Li3Mg2NpO6 (C2/m, monoclinic) | r2SCAN | energy above the ground-state hull 67 meV atom⁻¹ | energy of cohesion 5.20 eV/atom | calculated density 5.43 g/cm³ | formation energy with SOC -2.751 eV/atom
CsBrF2 (R-3m, rhombohedral) | r2SCAN | energy above the ground-state hull 10 meV atom⁻¹ | energy of cohesion 2.83 eV/atom | calculated density 3.36 g/cm³
Rb3Y3HfS8 (R-3m) | r2SCAN+rVV10 | energy above the ground-state hull 3 meV atom⁻¹ | energy of cohesion 5.23 eV/atom | calculated density 3.81 g/cm³ | formation energy with SOC -2.112 eV/atom
RbKZnPb (Amm2, orthorhombic) | r2SCAN | energy above the ground-state hull 11 meV atom⁻¹ | energy of cohesion 1.68 eV/atom | calculated density 4.27 g/cm³ | formation energy with SOC -0.217 eV/atom
Sr3Ta2O8 (C2/c, monoclinic) | r2SCAN | energy above the ground-state hull 68 meV atom⁻¹ | energy of cohesion 6.63 eV/atom | calculated density 6.29 g/cm³ | formation energy with SOC -3.238 eV/atom
CsSm2Ag3Te5 (Cmcm, orthorhombic) | r2SCAN+rVV10 (remark: 4f levels left out) | energy above the ground-state hull 0.0 meV atom⁻¹ | calculated density 6.71 g/cm³ | formation energy with SOC -1.055 eV/atom
KCu(HSeO3)2Br (P2/c, monoclinic) | r2SCAN | energy above the ground-state hull 0.0 meV atom⁻¹ | energy of cohesion 3.57 eV/atom | calculated density 3.72 g/cm³
KGdGeS4 (P2_1, monoclinic) | r2SCAN+rVV10 | energy above the ground-state hull 0.0 meV atom⁻¹ | energy of cohesion 4.54 eV/atom | calculated density 3.76 g/cm³
stannite Cu2ZnGeS4 | r2SCAN | energy above the ground-state hull 0.0 meV atom⁻¹ | energy of cohesion 3.68 eV/atom | calculated density 4.41 g/cm³; vs measured: density 4.354 g/cm³ (stannite, 300 K, X-ray)
CsFeH3CP2O10 (P2_1/c, monoclinic) | r2SCAN+U+rVV10 | energy above the ground-state hull 13 meV atom⁻¹ | calculated density 3.08 g/cm³
TmSc2In3Se6 (C2/m, monoclinic) | r2SCAN+rVV10 (remark: 4f levels left out) | energy above the ground-state hull 39 meV atom⁻¹ | calculated density 5.80 g/cm³
Rb2NaVBr6 (Fm-3m, cubic) | r2SCAN+U+rVV10 | energy above the ground-state hull 15 meV atom⁻¹ | calculated density 3.91 g/cm³